tetragonal Hf5RuRh4 in P4/mmm, tetragonal
functional: r2SCAN
unscreened plasma energy of free electrons: 5.65 eV
least unscreened plasma energy over polarisations: 5.28 eV
lowest plasmon: 12.29 eV
plasmonic quality −ε1/ε2 at 633 nm: 0.27
sunlight absorbed by an opaque piece: 41 %
daylight through a 10 nm film: 46 %

hexagonal YRh3Zn2 in P6/mmm, hexagonal
functional: r2SCAN
unscreened plasma energy of free electrons: 4.55 eV
least unscreened plasma energy over polarisations: 3.76 eV
lowest plasmon: 7.62 eV
plasmonic quality −ε1/ε2 at 633 nm: 0.70
sunlight absorbed by an opaque piece: 33 %
daylight through a 10 nm film: 29 %

orthorhombic LuPt in Pnma, orthorhombic
functional: r2SCAN
unscreened plasma energy of free electrons: 4.24 eV
least unscreened plasma energy over polarisations: 3.49 eV
lowest plasmon: 13.75 eV
plasmonic quality −ε1/ε2 at 633 nm: 0.01
sunlight absorbed by an opaque piece: 43 %
daylight through a 10 nm film: 32 %

rhombohedral BaCa2Ag2In2 in R-3m, rhombohedral
functional: r2SCAN
unscreened plasma energy of free electrons: 3.38 eV
least unscreened plasma energy over polarisations: 0.99 eV
lowest plasmon: 9.32 eV
plasmonic quality −ε1/ε2 at 633 nm: 0.49
sunlight absorbed by an opaque piece: 43 %
daylight through a 10 nm film: 42 %

Y3ScAl8 in P3m1
functional: r2SCAN
unscreened plasma energy of free electrons: 3.84 eV
least unscreened plasma energy over polarisations: 3.71 eV
lowest plasmon: 14.53 eV
sunlight absorbed by an opaque piece: 41 %
daylight through a 10 nm film: 18 %
width of hyperbolic range: 0.00 eV

monoclinic La4Cu2Sn5 in C2/m, monoclinic
functional: r2SCAN
unscreened plasma energy of free electrons: 1.94 eV
least unscreened plasma energy over polarisations: 1.09 eV
lowest plasmon: 12.63 eV
sunlight absorbed by an opaque piece: 46 %
daylight through a 10 nm film: 24 %
width of hyperbolic range: 0.00 eV

tetragonal Pt2CuZn5 in I4/mmm, tetragonal
functional: r2SCAN
unscreened plasma energy of free electrons: 7.87 eV
least unscreened plasma energy over polarisations: 7.25 eV
lowest plasmon: 12.56 eV
plasmonic quality −ε1/ε2 at 633 nm: 1.8
sunlight absorbed by an opaque piece: 25 %
daylight through a 10 nm film: 38 %

SrAg2Zn2 in I4/mmm
functional: r2SCAN
unscreened plasma energy of free electrons: 5.78 eV
least unscreened plasma energy over polarisations: 5.28 eV
lowest plasmon: 8.54 eV
plasmonic quality −ε1/ε2 at 633 nm: 1.4
sunlight absorbed by an opaque piece: 22 %
daylight through a 10 nm film: 33 %

tetragonal TaW7 in P4/mmm, tetragonal
functional: r2SCAN
unscreened plasma energy of free electrons: 6.35 eV
plasmonic quality −ε1/ε2 at 633 nm: 0.04
sunlight absorbed by an opaque piece: 38 %
daylight through a 10 nm film: 20 %
width of hyperbolic range: 0.00 eV
mean interband ε2 from 800 to 2500 nm: 28

tetragonal Sr2Ag4GaAl3 in P-4m2, tetragonal
functional: r2SCAN
unscreened plasma energy of free electrons: 5.41 eV
least unscreened plasma energy over polarisations: 4.36 eV
lowest plasmon: 9.95 eV
plasmonic quality −ε1/ε2 at 633 nm: 1.3
sunlight absorbed by an opaque piece: 25 %
daylight through a 10 nm film: 36 %

tetragonal BaAu2In2 in I4/mmm, tetragonal
functional: r2SCAN
unscreened plasma energy of free electrons: 5.31 eV
least unscreened plasma energy over polarisations: 4.42 eV
lowest plasmon: 9.96 eV
plasmonic quality −ε1/ε2 at 633 nm: 0.63
sunlight absorbed by an opaque piece: 36 %
daylight through a 10 nm film: 34 %

YZnSn2 in P4/mmm
functional: r2SCAN
unscreened plasma energy of free electrons: 7.18 eV
least unscreened plasma energy over polarisations: 6.56 eV
lowest plasmon: 13.88 eV
plasmonic quality −ε1/ε2 at 633 nm: 0.69
sunlight absorbed by an opaque piece: 25 %
daylight through a 10 nm film: 22 %

BaPd4Ga4 in I4/m
functional: r2SCAN
unscreened plasma energy of free electrons: 4.23 eV
least unscreened plasma energy over polarisations: 4.14 eV
lowest plasmon: 11.43 eV
plasmonic quality −ε1/ε2 at 633 nm: 0.60
sunlight absorbed by an opaque piece: 37 %
daylight through a 10 nm film: 36 %

Nb2GaN in P63/mmc
functional: r2SCAN
unscreened plasma energy of free electrons: 3.12 eV
least unscreened plasma energy over polarisations: 2.76 eV
lowest plasmon: 17.00 eV
sunlight absorbed by an opaque piece: 45 %
daylight through a 10 nm film: 14 %
width of hyperbolic range: 0.00 eV

A15 elemental chromium
functional: r2SCAN
unscreened plasma energy of free electrons: 3.82 eV
lowest plasmon: 12.07 eV
plasmonic quality −ε1/ε2 at 633 nm: 0.14
sunlight absorbed by an opaque piece: 31 %
daylight through a 10 nm film: 11 %
mean interband ε2 from 800 to 2500 nm: 85

hexagonal Ti2Fe3Ge in P63/mmc, hexagonal
functional: r2SCAN
unscreened plasma energy of free electrons: 2.67 eV
least unscreened plasma energy over polarisations: 2.26 eV
lowest plasmon: 18.77 eV
sunlight absorbed by an opaque piece: 40 %
daylight through a 10 nm film: 19 %
width of hyperbolic range: 0.00 eV

tetragonal Y4HfP5 in I4/mmm, tetragonal
functional: r2SCAN
unscreened plasma energy of free electrons: 3.55 eV
least unscreened plasma energy over polarisations: 3.18 eV
lowest plasmon: 0.93 eV
interband onset: 0.90 eV
width of clear window above plasmon: 0.00 eV
sunlight absorbed by an opaque piece: 62 %

tetragonal Ni2IrPd in P4/mmm, tetragonal
functional: r2SCAN
unscreened plasma energy of free electrons: 4.06 eV
least unscreened plasma energy over polarisations: 2.03 eV
lowest plasmon: 23.23 eV
plasmonic quality −ε1/ε2 at 633 nm: 0.87
sunlight absorbed by an opaque piece: 22 %
daylight through a 10 nm film: 15 %

tetragonal ZrGa in I41/amd, tetragonal
functional: r2SCAN
unscreened plasma energy of free electrons: 3.25 eV
least unscreened plasma energy over polarisations: 2.16 eV
lowest plasmon: 15.89 eV
sunlight absorbed by an opaque piece: 49 %
daylight through a 10 nm film: 32 %
width of hyperbolic range: 0.00 eV

orthorhombic Sr2CuZn3 in Fmmm, orthorhombic
functional: r2SCAN
unscreened plasma energy of free electrons: 5.39 eV
least unscreened plasma energy over polarisations: 4.53 eV
lowest plasmon: 10.39 eV
plasmonic quality −ε1/ε2 at 633 nm: 1.8
sunlight absorbed by an opaque piece: 27 %
daylight through a 10 nm film: 47 %

Y4HfZn5 in P4/mmm
functional: r2SCAN
unscreened plasma energy of free electrons: 3.33 eV
least unscreened plasma energy over polarisations: 2.20 eV
lowest plasmon: 13.12 eV
sunlight absorbed by an opaque piece: 48 %
daylight through a 10 nm film: 25 %
width of hyperbolic range: 0.00 eV

hexagonal CeNiP in P63/mmc, hexagonal
functional: r2SCAN
unscreened plasma energy of free electrons: 1.25 eV
least unscreened plasma energy over polarisations: 0.77 eV
lowest plasmon: 15.82 eV
sunlight absorbed by an opaque piece: 52 %
daylight through a 10 nm film: 29 %
width of hyperbolic range: 0.00 eV

orthorhombic LaIrZn2Al in Imm2, orthorhombic
functional: r2SCAN
unscreened plasma energy of free electrons: 4.89 eV
least unscreened plasma energy over polarisations: 3.37 eV
lowest plasmon: 13.79 eV
plasmonic quality −ε1/ε2 at 633 nm: 0.65
sunlight absorbed by an opaque piece: 33 %
daylight through a 10 nm film: 31 %

Pd5AgP2 in Immm
functional: r2SCAN
unscreened plasma energy of free electrons: 4.06 eV
least unscreened plasma energy over polarisations: 3.88 eV
lowest plasmon: 16.42 eV
plasmonic quality −ε1/ε2 at 633 nm: 0.36
sunlight absorbed by an opaque piece: 40 %
daylight through a 10 nm film: 33 %